Computed values

orthorhombic Ni3Cu (Pmmm, No. 47) by r²SCAN+SOC -> spin magnetisation 0.50 T
half-Heusler HfIrAs (F-43m, No. 216) by PBEsol -> energy of formation -0.87 eV per atom
orthorhombic Ba2Ge (Pnma, No. 62) by r²SCAN+SOC (remark: The undoped crystal's own electrons and holes change the coefficient by 10 μV/K or more up to 10¹⁸ per cm³ at 300 K, up to 10¹⁹ at 600 K and up to 10²⁰ at 900 K, and the second set's often at heavier doping and lower temperature too. Those values, of which some even have their sign reversed, hang on the gap, and on giving electrons and holes the same relaxation time. r2SCAN usually makes a gap too narrow. HSE06 gives these bands a gap of 0.33 eV) -> undoped Seebeck coefficient (c, 300 K) -94 μV/K
MnScIrO6 (P-31c), at 300 K by r²SCAN+U -> median free path (heat carriers) 29 nm, median speed (heat carriers) 3.4 km/s, median lifetime (heat carriers) 8.3 ps
monoclinic CrMnSe4 (P2/m, No. 10), free-standing 2D crystal, 1-layer slab by PBEsol+DMFT -> largest lasting moment of a d shell in the paramagnet 3.049 μB, largest instantaneous moment of a d shell 3.300 μB
tetragonal Cu5Zn4Al (P4/m, No. 83) by r²SCAN -> energy of formation -0.14 eV per atom
tetragonal La3Al2 (P4/mbm, No. 127) by r²SCAN -> field gradient Vzz (Al) 0.28 ×10²¹ V/m², field gradient's asymmetry (Al) 0.16, quadrupole coupling size (Al) 1.01 MHz, highest NQR line (Al) 0.300 MHz
yavapaiite-type BaGe(PO4)2 (C2/m), K on Ba's site by r²SCAN with HSE06 band edges (remark: further charges may be stable) -> zero phonon line (electron capture at charge 0) 5.23 eV, relaxation energy (electron capture at charge 0) 1.34 eV, mean phonon energy (electron capture at charge 0) 84 meV, lower bound on the Huang Rhys factor (electron capture at charge 0) 15.9, classical barrier to nonradiative capture (electron capture at charge 0) 2.83 eV, emission peak if radiative (electron capture at charge 0) 3.89 eV
triclinic Sn2Ge2O7 (P-1, No. 2) by r²SCAN -> nearest neighbours (Ge–O) 1.71 Å, nearest neighbours (Sn–O) 1.98 Å
NiPt (C2/m) by r²SCAN -> states at Fermi level with spin-orbit coupling 1.01 per eV per atom, cohesive energy with spin-orbit coupling 4.95 eV/atom
monoclinic Li13Ni6Ge5O21F3 (Cm, No. 8) by r²SCAN -> energy of formation -2.00 eV per atom
PdC4N2H6Br2 (P21/c) by r²SCAN+rVV10 -> mean electron mass 38.00 electron masses
tetragonal Ta6FeRu (I4/mmm, No. 139) by r²SCAN -> mean Bader basin volume (Ta) 16.5 Å³, mean Bader basin volume (Fe) 14.4 Å³, mean Bader basin volume (Ru) 19.5 Å³
tetragonal LaMg2H7 (P4_12_12, No. 92) by r²SCAN -> volume 9.6 Å³ per atom
monoclinic Cu2Ti3O7 (P2_1/c, No. 14) by r²SCAN -> density 4.20 g/cm³, energy above competing phases 66 meV/atom, cohesive energy 6.03 eV/atom
inverse spinel Mg2SnO4 (Imma, No. 74) by r²SCAN -> electronic permittivity by r2SCAN 3.24